Computed values

## AcMg₂Pd₂ [P-3m1]
r2SCAN meta-GGA results
heat of formation: -0.54 eV per atom

## FeSI [I212121]
r2SCAN+rVV10 results
magnetization M: 0.00 Bohr magnetons per atom

## rock-salt CaS [Fm-3m], at 4 GPa
r2SCAN meta-GGA results
me*: 0.38 m_e

## K₂Be₂AsP [P-6m2], neutral missing Be atom (next to 3 P), pure-element reservoirs, 24-atom supercell
DFT (PBEsol) results
E_f: 2.10 eV